Computed values

Q: What does DFT (r2SCAN) give for orthorhombic indium gold antimonide In4AuSb5 (Imm2)?
A: The unit cell volume is 679.0 Å³, the number of formula units Z is 2 and the volume per atom is 33.95 Å³.

Task: estimate the DFT (r2SCAN) result for triclinic iridium rhodium sulfide Ir2RhS8 (P-1).
Answer: unit cell volume (Z = 1) 183.9 Å³

Task: estimate the DFT (PBEsol) result for Ca2V2O7 (C2/m).
Answer: unit cell volume 321.5 Å³ and number of atoms in the cell 22

Task: estimate the DFT (PBEsol) result for rhombohedral Ga3In4Sb3As4 (R3m).
Answer: unit cell volume (hexagonal axes, Z = 3) 1194 Å³